Simulation summary

Within Stillinger-Weber (force field), Hg₂Cd₅Te₇ in R3m is found to have a conventional cell volume (hexagonal axes, 42 atoms) of 1424 Å³.

Y2PdAg in Amm2 was studied in PET-OMat-S (machine-learned potential), where its conventional cell volume equals 189.9 Å³ and its number of atoms in the cell equals 8.

Within PBEsol, La2FeAlO6 in P4/mmm (remark: doubtful) is found to have a conventional cell volume (Z = 1) of 107.3 Å³.

Within MACE-MPA-0 (machine-learned potential), Mo2InGaO8 in Imm2 is found to have a conventional cell volume of 285.7 Å³ and a number of formula units Z of 2.